First-principles data

| compound | symmetry | system | functional | remark | formation energy per atom [eV per atom] | observed |
|---|---|---|---|---|---|---|
| orthorhombic Sb2Se3 | Pnma | - | PET-OMat-S+D3(BJ) (machine-learned potential) | - | -0.3 | formation enthalpy -127.6 kJ/mol (orthorhombic, 298 K) |
| HfSe2IBr | C2 | - | HSE06+D3 | - | -1.1 | - |
| La6BiAs2S3 | C2/m | - | r²SCAN+rVV10 | - | -2.0 | - |
| HfRhCuSn | F-43m | - | DFT-r2SCAN | - | -0.5 | - |
| calcium hydride (CaH2) | Fm-3m | - | DFT-PBEsol | - | -0.6 | CaH2 (Pnma): formation enthalpy -192.5 kJ/mol (298 K) |
| HfZrSbAs | P-3m1 | - | MS2 | doubtful: it includes the strain energy of another functional's geometry | -1.0 | - |
| Pb2U3S8 | C2/m | - | r²SCAN+rVV10 | - | -1.4 | - |
| BaAg2MoS4 | I222 | - | BLYP | not the ground state | -0.9 | - |
| TiPt3Sb5 | P21 | - | r²SCAN+rVV10 | - | -0.5 | - |
| KNiO2 | P-3m1 | - | r²SCAN+U | - | -1.1 | - |
| FeCrSe4 | C2/m | - | r²SCAN+rVV10 | - | -0.5 | - |
| TiTaRu2 | P4/mmm | - | DFT-r2SCAN | - | -0.6 | - |
| La5Zn3P3O5Br2 | P4/nmm | - | r²SCAN+rVV10 | - | -2.5 | - |
| Na3RuO5 | P3121 | - | DFT-r2SCAN | - | -1.4 | - |
| LaAcBiN | P4/nmm | - | r²SCAN+rVV10 | - | -1.5 | - |
| InGa2 | R-3m | - | DFT-HSE06 | - | 0.1 | - |
| Cs4Se2TeS3 | Cc | P1-ordered, unlike-pair fraction 62% | DFT-r2SCAN | doubtful: a label or description may not fit the structure that was computed | -1.0 | - |
| NaCuSbTe3 | P21/m | - | r²SCAN+rVV10 | - | -0.3 | - |
| FePt2Hg | P4/mmm | - | r²SCAN+rVV10 | doubtful: it includes the strain energy of another functional's geometry | -0.2 | - |
| AgTe3 | I4/mmm | - | r²SCAN+rVV10 | - | 0.0 | - |
| CaTiN2 | Pmmn | - | PET-OMat-S (machine-learned potential) | - | -1.5 | - |
| W4TiC5 | P-6m2 | - | DFT-r2SCAN | - | -0.2 | - |
| BaAu3Si | Pm-3m | - | AM05 | - | -0.4 | - |
| TlCm3O6 | Cmc21 | - | DFT-r2SCAN | - | -2.8 | - |